| Compound | Space group | Theory | Result |
|---|---|---|---|
| rhombohedral ordered Ba2AsBr0.75Cl0.25 | R-3m | r2SCAN+rVV10 | cell volume V (hexagonal axes) 1803 Å³; number of atoms in the cell 48; volume per atom 37.56 Å³ |
| LuTeH | P-6m2 | GGA-PBEsol | cell volume V 52.79 Å³; number of formula units Z 1; volume per atom 17.60 Å³ |
| monoclinic ordered Sc0.25In0.25Al0.5N | Cm | DFT-LDA | cell volume V 159.5 Å³; number of atoms in the cell 16 |
| trigonal S4 Se2 Sn1 Ta2 | P3m1 | HSE06+D3(BJ) | cell volume V 184.9 Å³; number of formula units Z 1 |